formula, functional, VBO (ZrSiO4 − CuRhO2) [eV], CBO (ZrSiO4 − CuRhO2) [eV]
ZrSiO4(110)/CuRhO2(01-12) heterointerface, r²SCAN+rVV10 with HSE06 band edges, -3.42, 0.779